Calculated properties

| formula | symmetry | method | result |
|---|---|---|---|
| BaPtSi | P21/c | r2SCAN | E_hull 80 meV atom⁻¹; atomisation energy per atom 5.13 eV atom⁻¹; total density of states (TDOS) at EF 0.37 per eV per atom; γ_bare 2.61 mJ/(mol K²); ρ 7.73 g/cc; heat of formation with spin-orbit effects included -0.982 eV atom⁻¹ |
| MoFeRuZn | F4̄3m | r2SCAN | E_hull 127 meV atom⁻¹; atomisation energy per atom 4.47 eV atom⁻¹; total density of states (TDOS) at EF 0.72 per eV per atom; γ_bare 6.76 mJ/(mol K²); ρ 9.69 g/cc |
| Li2La3In4 | C2/m | r2SCAN | E_hull 3 meV atom⁻¹; atomisation energy per atom 3.30 eV atom⁻¹; total density of states (TDOS) at EF 0.23 per eV per atom; γ_bare 4.77 mJ/(mol K²); ρ 5.99 g/cc |
| Y₄Pt₃Sn | Pmm2 | r2SCAN | E_hull 49 meV atom⁻¹; atomisation energy per atom 5.78 eV atom⁻¹; total density of states (TDOS) at EF 0.73 per eV per atom; γ_bare 13.68 mJ/(mol K²); ρ 9.38 g/cc; heat of formation with spin-orbit effects included -1.168 eV atom⁻¹ |
| Mg₂Co | I4/mcm | r2SCAN | E_hull 104 meV atom⁻¹; atomisation energy per atom 2.61 eV atom⁻¹; total density of states (TDOS) at EF 0.40 per eV per atom; γ_bare 2.85 mJ/(mol K²); ρ 3.46 g/cc |
| LiCr₂Se₄ | P2/m | r2SCAN | E_hull 21 meV atom⁻¹; atomisation energy per atom 3.58 eV atom⁻¹; total density of states (TDOS) at EF 0.35 per eV per atom; γ_bare 5.74 mJ/(mol K²); ρ 5.00 g/cc |
| PtAuZn₂ | Pmmm | r2SCAN | E_hull 19 meV atom⁻¹; atomisation energy per atom 3.42 eV atom⁻¹; total density of states (TDOS) at EF 0.26 per eV per atom; γ_bare 2.44 mJ/(mol K²); ρ 14.6 g/cc; heat of formation with spin-orbit effects included -0.403 eV atom⁻¹ |
| BaLa₂Mg₂In₂ | R3̄m | r2SCAN | E_hull 78 meV atom⁻¹; atomisation energy per atom 2.98 eV atom⁻¹; total density of states (TDOS) at EF 0.40 per eV per atom; γ_bare 6.51 mJ/(mol K²); ρ 4.98 g/cc |